Calculated properties

Ni5FeCo4 [P4/mmm] by SOGGA -> unit cell volume (10 atoms) 105.6 Å³, volume per atom 10.56 Å³
YNb3O9 [P2_1/m] by DFT (r2SCAN) -> unit cell volume (Z = 2) 321.1 Å³, volume per atom 12.35 Å³
demicheleite-(I) (BiSI) [Pnma] by r2SCAN+rVV10 -> unit cell volume 370.3 Å³, number of atoms in the cell 12, volume per atom 30.86 Å³
Ti2NbVSi8 [C222] by DFT (PBEsol) -> unit cell volume 326.3 Å³, number of formula units Z 2, volume per atom 13.59 Å³
AgLiCdSiS4 [I-4] by PET-OMAD-S+D3(BJ) (machine-learned potential) -> unit cell volume 320.0 Å³, number of atoms in the cell 16
KCuBi2O2Se2 [P-4m2] by hybrid DFT (HSE06) -> unit cell volume 161.0 Å³, number of formula units Z 1, volume per atom 20.13 Å³
HfZrTi6Pd8In4Sb4 [C2] by DFT (PBEsol) -> unit cell volume 942.8 Å³, number of atoms in the cell 48
Au2CuIn [I-4m2] by DFT (r2SCAN) -> unit cell volume (8 atoms) 135.4 Å³
TiPt2S6 [R-3] by r2SCAN+D3(BJ) -> unit cell volume (hexagonal axes) 519.4 Å³, number of atoms in the cell 27
LaScPt2Ge2 [P-3m1] by PET-OMAD-S (machine-learned potential) -> unit cell volume (6 atoms) 116.1 Å³, volume per atom 19.36 Å³
CsBiMoO6 [Pnma] by r2SCAN+U -> unit cell volume (36 atoms) 594.7 Å³
CaPrMgFeO6 [P2_1] by DFT (r2SCAN) -> unit cell volume 222.2 Å³, number of formula units Z 2, volume per atom 11.11 Å³
Cs2SiF6 [Fm-3m] by PET-OMAD-S (machine-learned potential) -> unit cell volume 691.4 Å³, number of atoms in the cell 36, volume per atom 19.20 Å³
RuOsB2 [P-6m2] by DFT (r2SCAN) -> unit cell volume (Z = 1) 40.76 Å³, volume per atom 10.19 Å³
InGa2Al3P6 [Cm] by GFN1-xTB (tight binding) -> unit cell volume 538.7 Å³, number of atoms in the cell 24
AlBP2 [Pmn2_1] by PBE+D3 -> unit cell volume 125.2 Å³, number of formula units Z 2
berthierite (FeSb2S4) [Pnma] by DFT (r2SCAN) -> unit cell volume 625.8 Å³, number of atoms in the cell 28
rock-salt InN [Fm-3m] by DFT (r2SCAN) -> unit cell volume (Z = 4) 101.3 Å³
YGaS2 [R-3m] by hybrid DFT (HSE06) -> unit cell volume (hexagonal axes, 12 atoms) 288.5 Å³
Mg2LaTaO6 [R-3] by r2SCAN+rVV10 -> unit cell volume (hexagonal axes, Z = 3) 383.0 Å³
WZ AlAs by CHGNet 0.3.0 (machine-learned potential) -> unit cell volume 94.20 Å³, number of formula units Z 2
Ba2LuFeO6 [Fm-3m] by DFT (PBEsol) (remark: not the ground state) -> unit cell volume (40 atoms) 524.0 Å³
Cr2B [I4/mcm] by MACE-MPA-0 (machine-learned potential) -> unit cell volume 112.9 Å³, number of formula units Z 4
VCo3 [P63/mmc] by hybrid DFT (HSE06) -> unit cell volume (24 atoms) 248.0 Å³